First-principles data

Within DFT (PBEsol), a (100)-oriented surface of orthorhombic sodium gold oxide (NaAuO2) (space group Cmcm) (7.2 Å slab) is found to have a surface electron affinity χ of 3.8 eV.

Within r2SCAN+rVV10, a (001)-oriented surface of monoclinic barium strontium titanium selenide (BaSrTiSe4) (space group P21/m) (outermost layer Ba, subsurface Se, from the bulk band edges) is found to have a surface electron affinity χ of 1.9 eV.

The (11-20) surface of GaSiO3 (space group P-31m) (7.0 Å film) was studied in hybrid DFT (HSE06), where its surface electron affinity χ equals 3.5 eV.

Within DFT (r2SCAN), the monoclinic Bi2Te2O7 (001) surface (space group C2/m) (outermost layer half a layer of O, subsurface Te, from the bulk band edges) is found to have a surface electron affinity χ of 2.4 eV.

A (110)-oriented surface of monoclinic gadolinium yttrium oxide (GdY15O24) (space group C2) (outermost layer YO2, subsurface O, from the bulk band edges) was studied in hybrid DFT (HSE06), where its surface electron affinity χ equals 0.3 eV.

A (001)-oriented surface of triclinic strontium vanadium oxide (Sr2V2O7) (space group P-1) (outermost layer O, subsurface O and SrO, from the bulk band edges) was studied in DFT (r2SCAN), where its surface electron affinity χ equals 3.5 eV.

the lambda-NdBO3 (101) surface (outermost layer 2 O, subsurface Nd, from the bulk band edges) was studied in DFT (r2SCAN) (remark: 4f levels left out), where its surface electron affinity χ equals 0.7 eV.

Within r2SCAN+rVV10, the monoclinic InTeCl (010) surface (space group P21/c) (outermost layer Cl, subsurface In, from the bulk band edges) is found to have a surface electron affinity χ of 4.9 eV.

Within r2SCAN+U, the (001) surface of MgCr2O4 (space group Cmcm) (ending in MgO over O, from the bulk band edges) is found to have a surface electron affinity χ of 3.1 eV.

Within hybrid DFT (HSE06), the (10-10) surface of SrCaVF6 (space group P-31c) (ending in VF2 (out of CaVF2) over 2 F, Ca (out of CaVF2) and 2 F, from the bulk band edges) is found to have a surface electron affinity χ of 0.6 eV.

the triclinic C8H9CoNO6 (100) surface (space group P-1) (outermost layer H (out of CH), subsurface O, H, H, O, H, HN, O, CoH, C (out of CH) and HO, from the bulk band edges) was studied in r2SCAN+rVV10, where its surface electron affinity χ equals 2.9 eV.

the orthorhombic AgGaTeS (011) surface (space group I212121) (outermost layer S, subsurface Ga, from the bulk band edges) was studied in hybrid DFT (HSE06), where its surface electron affinity χ equals 4.4 eV.

the orthorhombic Fe2GeO5 (001) surface (space group Cmcm) (9.4 Å slab) was studied in hybrid DFT (HSE06) (remark: doubtful), where its surface electron affinity χ equals 6.0 eV.

the rock-salt SrS (110) surface (10.6 Å slab) was studied in MS2, where its surface electron affinity χ equals 1.8 eV.

A (101)-oriented surface of tetragonal silver bismuth fluoride (AgBiF4) (space group I41/amd) (outermost layer half a layer of F, subsurface Ag, from the bulk band edges) was studied in hybrid DFT (HSE06), where its surface electron affinity χ equals 2.7 eV.

A (010)-oriented surface of orthorhombic magnesium cadmium zinc selenide (Mg2CdZn2Se5) (space group Imm2) (outermost layer MgSe, subsurface MgSe, from the bulk band edges) was studied in hybrid DFT (HSE06), where its surface electron affinity χ equals 3.8 eV.

the monoclinic Ge2SeS3 (40-1) surface (space group Cm) (outermost layer S, subsurface S, from the bulk band edges) was studied in r2SCAN+rVV10, where its surface electron affinity χ equals 4.7 eV.

Within hybrid DFT (HSE06), the (001) surface of C9H10AgNO2 (space group P21) (ending in H over H (out of CH), C (out of CH), H, C, C and CH, from the bulk band edges) is found to have a surface electron affinity χ of 1.1 eV.

Within HSEsol, the tetragonal Cs2TeCl4Br2 (100) surface (space group I4/mmm) (3.8 Å slab) is found to have a surface electron affinity χ of 3.2 eV.

the orthorhombic CsErSiS4 (001) surface (space group P212121) (outermost layer Cs, subsurface S, from the bulk band edges) was studied in r2SCAN+rVV10 (remark: 4f levels left out), where its surface electron affinity χ equals 0.6 eV.

Within hybrid DFT (HSE06), the orthorhombic SnP2N4 (100) surface (space group Cmm2) (outermost layer half a layer of Sn4N4, subsurface 4 P, from the bulk band edges) is found to have a surface electron affinity χ of 2.1 eV.

A (01-12)-oriented surface of rhombohedral barium nickel oxide (BaNi4O8) (space group R-3m) (outermost layer 2 O, subsurface BaNi2, from the bulk band edges) was studied in DFT (r2SCAN), where its surface electron affinity χ equals 4.1 eV.

the cubic Na3OCl (100) surface (space group Pm-3m) (outermost layer NaCl, subsurface Na2O, from the bulk band edges) was studied in hybrid DFT (HSE06), where its surface electron affinity χ equals 1.0 eV.

Within r2SCAN+U+rVV10, the (021) surface of MnC6O6N2H6S2F6 (space group P-1) (ending in ON over F, from the bulk band edges) is found to have a surface electron affinity χ of 2.4 eV.